Crystal & Space group & Case & Theory & Remark & Result \\
\hline
Zn2Ni3O8(10-10) slab & P6_3mc, no. 186 & top layer a half-occupied layer of O, then O, from the bulk band edges & HSE06 & - & surface ionization energy 7.93 eV \\
K3Sr2SbO6 & C2/m & - & r²SCAN & - & energy of formation -2.17 eV/atom \\
SiAsTe3 & R-3, no. 148 & - & r²SCAN+rVV10 & - & vibrational free energy (50 K) 26 meV/atom; vibrational free energy (100 K) 19 meV/atom; vibrational free energy (200 K) -8 meV/atom; vibrational free energy (298 K) -45 meV/atom; vibrational free energy (600 K) -203 meV/atom; vibrational free energy (1000 K) -472 meV/atom \\
Y2PtS & Cmcm, no. 63 & - & r²SCAN & - & shear modulus 45.6 GPa; Young's modulus 119 GPa; Poisson ratio 0.30; density 7.64 g/cm³; hydrostatic bulk modulus 98.7 GPa; universal anisotropy index 0.96 \\
LaPt2 (111) [Fd-3m] grown on ZnSnF6 (01-12) [R-3] & - & - & r²SCAN+rVV10 & this method failed a lab check: work of separation & work of separation 3.32 J/m² \\
BaTiO3 (100) [Amm2] with a ZrSi (010) [Cmcm] overlayer & - & - & r²SCAN+rVV10 with HSE06 band edges & this method failed a lab check: a barrier's change between two metals on one substrate & electron barrier 0.34 eV; hole barrier 3.18 eV \\
TaMnFeSi & F-43m & - & r²SCAN & - & electron density of states mass 0.66 m_e; effective density of conduction states at 300 K 1.4e+19 per cm³; distance to the next conduction band 0.42 eV; hole mass 0.84 m_e; hole density of states mass 1.7 m_e; effective density of valence states at 300 K 5.5e+19 per cm³ \\
C4S3Cl4 & P-1, no. 2 & - & r²SCAN+rVV10 & - & hole mass (at 4° from the normal to the ac plane) 3.6 m_e; hole mass (at 18° from [101]) 5.6 m_e; hole mass (at 16° from a) 19 m_e \\